crystal; symmetry; system; method; result
Ca3SbAs; Pmmn; electrons; HSE06 with spin–orbit coupling; "thermoelectric power (TEP) at 900 K with doping of 1e+18 per cubic centimetre -668 μV/K; thermoelectric power (TEP) at 900 K with doping of 1e+19 per cubic centimetre -474 μV/K; thermoelectric power (TEP) at 900 K with doping of 1e+20 per cubic centimetre -287 μV/K; thermoelectric power (TEP) at 900 K with doping of 1e+21 per cubic centimetre -124 μV/K"
BiIn2Sn; P4/mmm; -; r²SCAN+rVV10; "free-carrier plasma energy without interband screening 8.42 eV; smallest principal value of unscreened ħω_p 8.20 eV; lowest plasmon frequency 11.81 eV; −Re(ε)/Im(ε) at a wavelength of 633 nm 0.92; total solar absorptance of an opaque surface 18 %; visible light transmittance of a 10 nm film 11 %"